Simulation summary

According to MACE-MPA-0 (machine-learned potential), Hf3Ni2Si3 (Cmcm) (+2% biaxial strain in the (001) plane, other dimensions held) has an E(ε) − E(0) of 13.54 meV atom⁻¹ and an average in-plane stress (tensile positive) of 6.747 GPa.
At the rVV10 level, CaSe<sub>2</sub> (I4/mmm) (+3% uniaxial strain along [001], other dimensions held) shows an E(ε) − E(0) of 2.519 meV atom⁻¹ and an axial stress under uniaxial loading (tensile positive) of 0.938 GPa.
According to Tersoff (force field), gallium(III) nitride (GaN) (-3% biaxial strain in the (0001) plane, other dimensions held) has an E(ε) − E(0) of 34.39 meV atom⁻¹ and an average in-plane stress (tensile positive) of -17.21 GPa.
At the MEAM (force field) level, γ-titanium aluminide (P4/mmm) (+3% biaxial strain in the (001) plane) shows an E(ε) − E(0) of 5.715 meV atom⁻¹ and an average in-plane stress (tensile positive) of 1.276 GPa.